DFT results

We ran PBEsol+DMFT at 600 K, paramagnetic on thiospinel CoRh2S4 (kelvin: 600) and found that its DMFT band gap in the paramagnetic phase is 0.7 eV, its largest PM-state long-lived site magnetic moment along one axis calculated with DMFT is 2.7 μ_B and its maximum instantaneous local moment along a single axis (DMFT) is 2.79 μ_B.
When Lu3Pt4Si4 (space group Immm) is calculated with r2SCAN, the total magnetic moment per atom is 0.00 Bohr magnetons per atom.